Crystal  Symmetry  Method  Remark  Result
calcium cobalt zirconium oxide Ca$_7$CoZr$_{12}$O$_{32}$  Cm, #8  r²SCAN  -  unit-cell volume 1471 Å³; number of formula units Z 2
NbCr3C4  Pm-3m  LDA  doubtful  unit-cell volume (Z = 1) 70.64 Å³
cesium lithium vanadium sulfide Cs$_2$LiVS$_4$  Fddd, #70  PBE  -  unit-cell volume 2043 Å³; number of formula units Z 8; volume per atom 31.93 Å³
hexagonal diamond Si  P63/mmc  MACE-MPA-0 (machine-learned potential)  -  unit-cell volume 82.26 Å³; number of atoms in the cell 4
lutetium iron oxide LuFe$_2$O$_4$  R$\bar{3}$m, #166  r2SCAN+U  -  unit-cell volume (hexagonal axes, 21 atoms) 259.1 Å³; volume per atom 12.34 Å³
CsHI$_2$Cl$_2$  C2/m, #12  vdW-DF-cx  -  unit-cell volume (12 atoms) 401.5 Å³
Cs$_2$Po  Pnma, #62  r2SCAN+rVV10  -  unit-cell volume (Z = 4) 612.6 Å³; volume per atom 51.05 Å³
HfNF  Fddd, #70  r²SCAN  -  unit-cell volume 596.6 Å³; number of formula units Z 16; volume per atom 12.43 Å³